{"formula": "FeCo2B", "sg": "Pnma", "xc": "TASK", "remark": "doubtful: the run may have ended in a false, metastable or unconverged electronic or spin state", "net magnetic moment [μB per formula unit]": 5.65}
{"formula": "FePt₈Cu₂", "sg": "C2/m, monoclinic", "xc": "r²SCAN", "net magnetic moment [μB per formula unit]": 0.00}
{"formula": "sodium tin trichloride", "sg": "R3c, rhombohedral", "xc": "r2SCAN+rVV10", "net magnetic moment [μB per formula unit]": 0.00}
{"formula": "RhWO5", "sg": "Pmma", "xc": "AM05", "net magnetic moment [μB per formula unit]": 0.31}